Computed values

GW (G0W0 from r2SCAN) gives monoclinic Bi2 O6 Te1 [#14] a calculated Eg of 5.54 eV. Experimentally, In0.5Al0.5N (alloy, wurtzite, P63mc) has an optical gap of 2.56 eV (film, sputtered on sapphire, degenerate n-type 10^20-10^21 cm-3, Burstein-Moss shifted). HSE06 predicts that trigonal ordered In0.5Al0.5N [#156] has a calculated Eg of 2.16 eV.